Simulation summary

With r2SCAN+U, we obtain for Fe3Sr3SbSi2O14 (P321) a field gradient Vzz (Sr) of -2.42 ×10²¹ V/m², a field gradient's asymmetry (Sr) of 0.99, a quadrupole coupling size (Sr) of 17.9 MHz, a highest NQR line (Sr) of 2.73 MHz, a field gradient Vzz (Fe) of -6.53 ×10²¹ V/m² and a field gradient's asymmetry (Fe) of 0.12.

With DFT-HSE06, we obtain for interstitial Al in sodalite-type Al6Ca4O13 (remark: further charges may be stable) a transition level above valence band (+3/+2) of 3.04 eV, a transition level below conduction band (+3/+2) of 2.52 eV, a transition level above valence band (+2/+1) of 4.04 eV and a transition level below conduction band (+2/+1) of 1.52 eV.

Calculations on MnCrTa4 (P4/mmm) with DFT-r2SCAN yield a unscreened plasma energy of free electrons of 5.53 eV, a least unscreened plasma energy over polarisations of 4.16 eV, a lowest plasmon of 22.11 eV, a sunlight absorbed by an opaque piece of 40 %, a daylight through a 10 nm film of 13 % and a width of hyperbolic range of 0.00 eV.

Calculations on Al2Pd2Mg (P4/mbm) with DFT-r2SCAN yield a reflectance (450 nm) of 59 %, a reflectance (550 nm) of 60 %, a reflectance (633 nm) of 56 % and a reflectance (650 nm) of 56 %.

Calculations on V2ZrN (P4/nmm) with vdW-DF-cx yield a density of states within about 0.2 eV of the Fermi level of 0.805 states/eV per atom.

With DFT-HSE06, we obtain for ScAm2NbO7 (Imma) a calculated least direct gap of 2.56 eV.

With r2SCAN+rVV10, we obtain for Te4O9(0001)/BeO(0001)A a work of separation of 0.75 J/m², a shortest distance across of 2.36 Å and an interface dipole of 0.62 eV.

Calculations on Ga4IrRh2Ba (R-3m) with DFT-r2SCAN yield an electrons per atom (filled shells, Ga 4s) of 1.1, a band centre from the Fermi level (filled shells, Ga 4s) of -6.84 eV, an electrons per atom (filled shells, Ga 4p) of 2.2 and a band centre from the Fermi level (filled shells, Ga 4p) of -3.55 eV.

With HSE06 + spin-orbit coupling, we obtain for electrons in SrTa2O6 (Pnma) a Seebeck coefficient at 600 K (doping 1e+18 per cm³) of -640 μV/K, a Seebeck coefficient at 600 K (doping 1e+19 per cm³) of -442 μV/K, a Seebeck coefficient at 600 K (doping 1e+20 per cm³) of -250 μV/K and a Seebeck coefficient at 600 K (doping 1e+21 per cm³) of -101 μV/K.

With DFT-r2SCAN, we obtain for Y4NiSn8 (Pmm2) a states at the Fermi level per eV per atom of its element (Y 4d) of 0.42, a states at the Fermi level per eV per atom of its element (Ni 3d) of 0.34, a states at the Fermi level per eV per atom of its element (Sn 5s) of 0.031 and a states at the Fermi level per eV per atom of its element (Sn 5p) of 0.23.

Calculations on Pt2SnS2Se4 (P-3m1) with r2SCAN+D3(BJ) yield a formation energy of -0.5 eV per atom.

Calculations on SnZnAgNaS4 (I-4) (ε_biax = +1% in the (100) plane) with DFT-HSE06 yield a calculated band gap of 2.1 eV.

With DFT-r2SCAN, we obtain for Sr2Pt3AuSb4 (P-4m2) a volume of 24 Å³ per atom.

Calculations on P-43m Cu3NbS4(110) on R-3c TeO3(01-12) with r2SCAN+rVV10 yield a shortest distance across of 1.81 Å.

Calculations on Cu2NiPS4 (I-4) with DFT-r2SCAN yield an energy above hull of 82 meV/atom, a cohesive energy of 3.78 eV/atom and a density of 4.22 g/cm³.

With r2SCAN+rVV10, we obtain for Fm-3m Au(110) on Pm-3m CsAu(110) (remark: this method failed a lab check: work of separation) a work of separation of 1.26 J/m².

With DFT-r2SCAN, we obtain for Hf2TiNi2 (P4/mbm) a unscreened plasma energy of free electrons of 2.46 eV, a least unscreened plasma energy over polarisations of 2.03 eV, a lowest plasmon of 8.61 eV, a plasmonic quality −ε1/ε2 at 633 nm of 0.21, a sunlight absorbed by an opaque piece of 39 % and a daylight through a 10 nm film of 27 %.

With DFT-r2SCAN, we obtain for SnPd2S3 (P-3m1) a plasma frequency of 2.71 eV, a rms Fermi velocity of 3.56 ×10⁵ m/s, a resistivity times mean free path of 26.2 ×10⁻¹⁶ Ω m², a lowest plasma frequency of 2.70 eV, a highest plasma frequency of 2.71 eV and a resistivity times mean free path along best axis of 25.2 ×10⁻¹⁶ Ω m².

With r2SCAN+rVV10, we obtain for Tl2MgC2O6 (R-3m) a shear modulus of 20 GPa and a Young's modulus of 52 GPa.

With r2SCAN+rVV10, we obtain for Cmcm TaB(010) on P4/nmm CuMnAs(100) a work of separation of 3.89 J/m², a shortest distance across of 2.35 Å and a contact potential of 0.17 eV.

With HSE12s, we obtain for Sn2Pb3CdSe4Te2 (C2) a calculated band gap of 0.5 eV.

With DFT-r2SCAN, we obtain for WFe22B6 (F-43m) a site moments (W) of -0.61 μB and a site moments (B) of -0.21 μB.

With DFT-r2SCAN, we obtain for Al3MnTi3Ge2 (P-62m) a plasma frequency of 1.54 eV, a rms Fermi velocity of 2.03 ×10⁵ m/s, a resistivity times mean free path of 47.0 ×10⁻¹⁶ Ω m², a lowest plasma frequency of 1.52 eV, a highest plasma frequency of 1.58 eV and a resistivity times mean free path along best axis of 45.7 ×10⁻¹⁶ Ω m².

With DFT-r2SCAN, we obtain for AlGa3Ir4 (P4/mmm) a plasma frequency of 4.24 eV, a rms Fermi velocity of 6.41 ×10⁵ m/s, a resistivity times mean free path of 21.8 ×10⁻¹⁶ Ω m², a lowest plasma frequency of 4.10 eV, a highest plasma frequency of 4.31 eV and a resistivity times mean free path along best axis of 21.0 ×10⁻¹⁶ Ω m².